DFT results

[r2SCAN+rVV10] P-3m1 CaMg2N2(0001) on C2/c Nb2O5(001): interfacial work of separation = 1.38 J/m^2, shortest film–substrate distance = 1.85 angstrom, potential step due to the interface dipole = -2.01 eV
[r2SCAN+rVV10] film of PbF2(110) [Fm-3m] on InAs(110) [F-43m], fit 2: interfacial work of separation = 0.580 J/m^2, shortest film–substrate distance = 2.15 angstrom, potential step due to the interface dipole = -0.934 eV